Calculated properties

compound  space group  theory  remark  magnetic moment [μB per formula unit]
Tl2MnPaS4  P2/m  r²SCAN  -  0.00
TaAs$_{2}$  #12  r²SCAN  -  0.00
SrZn$_{2}$P$_{2}$  #164  HSE06  -  0.00
LiRuBr$_{4}$  #82  PBEsol  doubtful: a missing or small moment may come from starting with too little spin, or none; another spin order may be lower  1.00
Cu2Se3O6  P-1  r2SCAN+rVV10  -  0.00
Tl$_{3}$In$_{2}$F$_{7}$  #38  r²SCAN  -  0.00
Ac$_{3}$AsS$_{2}$  #139  r²SCAN  -  0.00
Li$_{2}$RuO$_{3}$  #71  PBEsol  another spin order may be lower  0.62